Calculated properties

Al on Hf's site next to Lu on Hf's site in monoclinic HfO2 (space group P21/c) was studied in hybrid DFT (HSE06) (remark: the host may rearrange around Al_Hf–Lu_Hf(0)), where its pairing energy (neutral pair from neutral constituents, positive = bound) equals 1.25 eV.